First-principles data

Q: What does r²SCAN give for LaNiP (P6_3/mmc)?
A: The ρ is 6.60 g cm⁻³, the energy relative to competing phases is 11 meV per atom, the cohesive energy of the solid is 5.25 eV per atom and the DOS(EF) is 0.51 per eV per atom.